First-principles data

amorphous germanium-tellurium-selenium (40 at.% Ge, 36 at.% Te and 24 at.% Se)
functional: r2SCAN+rVV10
remark: a learned potential made the glass; this method failed its lab check; its conductivities tend to be low
Allen–Feldman thermal conductivity κ$_{AF}$ at T = 600 K: 0.154 W/(m·K)

orthorhombic HfTiW in Imma
functional: PET-OMat-S (machine-learned potential)
V/N: 18.4 A^3/atom

Hf4ZnC3Br in P21/m
functional: DFT-r2SCAN
V/N: 15.5 A^3/atom

AgFeV2O7 in P-1
functional: r2SCAN+U
pressure coefficient of the band gap dE_g/dP: -16.8 meV/GPa
computed V(dE_g/dV): 1.46 eV
computed volume deformation potential of the minimum direct band gap: 1.51 eV
logarithmic derivative of the magnetic moment with respect to volume: 0.04
bulk modulus B: 87.1 GPa

KRbAgRhF6 in F-43m
functional: DFT-r2SCAN
formation energy: -2.25 eV per atom

orthorhombic TiPt$_{5}$ (100) surface in Cmmm, film 7.7 angstroms in thickness
functional: DFT-HSE06
remark: doubtful: it includes the strain energy of another functional's geometry
E$_{surf}$: 2.30 J m⁻²

triclinic C$_{18}$H$_{14}$F$_{4}$I$_{2}$N$_{2}$S$_{2}$ in P$\bar{1}$
functional: r2SCAN+rVV10
electron occupation of the 3p subshell per sulfur atom: 3.8
centre of gravity of the occupied S 3p states with respect to the top of the valence band: -3.16 eV
electron occupation of the 5p subshell per iodine atom: 4.9
centre of gravity of the occupied I 5p states with respect to the top of the valence band: -1.28 eV
electron occupation of the 2p subshell per fluorine atom: 5.2
centre of gravity of the occupied F 2p states with respect to the top of the valence band: -6.31 eV

trigonal YSc$_{2}$Ga$_{3}$N$_{6}$ in P$\bar{3}$m1
functional: DFT-r2SCAN
formation energy: -1.05 eV per atom

Sc2Zr3C4 in C2/m
functional: DFT-r2SCAN
stiffness matrix element C$_{11}$: 319 GPa
stiffness matrix element C$_{12}$: 85.6 GPa
stiffness matrix element C$_{13}$: 72.6 GPa
stiffness matrix element C$_{22}$: 339 GPa
stiffness matrix element C$_{23}$: 65.3 GPa
stiffness matrix element C$_{33}$: 310 GPa

NiCo3S4 in P-3m1
functional: r2SCAN+rVV10
formation energy: -0.40 eV per atom

LiFeGeO4 in Imma
functional: DFT-HSE06
computed direct band gap: 3.50 eV
mass density: 4.67 g/cm³
signed distance to the hull of all other phases (positive above): 23 meV per atom

Bi3Sb in Pmm2
functional: r2SCAN+rVV10
V/N: 34.3 A^3/atom

rhombohedral CaBi$_{2}$ZrO$_{6}$ in R3, at a pressure of 4.5 GPa
functional: DFT (LDA)
⟨ε$_{∞}$⟩: 5.774
direction-averaged n(0): 2.403
Δn (n$_{e}$ − n$_{o}$): -0.090

rhombohedral RbNa$_{2}$ScI$_{6}$ in R3
functional: r2SCAN+rVV10
V/N: 39.8 A^3/atom

rhombohedral Zr$_{2}$VAl$_{3}$ in R$\bar{3}$m, under uniaxial strain of -2.4% in the [0001] direction
functional: DFT-r2SCAN
average DOS within approximately ±0.2 eV of the Fermi level: 0.752 states/eV per atom
spin polarization P close to the Fermi level: -6.64 %
maximum site-projected spin moment: 1.149 μ_B
strain energy: 6.659 meV per atom
σ (uniaxial, tension positive): -5.056 GPa

Y3Co2Zn4 in C2/m
functional: DFT-r2SCAN
largest magnetic moment from the spin density integrated over an atomic sphere: 1.61 μ_B